Computed values

| Compound | Space group | Functional | Result |
|---|---|---|---|
| AgInTe2 | R3m | HSE03 | cell volume V (hexagonal axes) 414.5 Å³; number of formula units Z 3; volume per atom 34.54 Å³ |
| nisbite (nickel diantimonide) | - | r²SCAN | cell volume V 126.8 Å³; number of formula units Z 2 |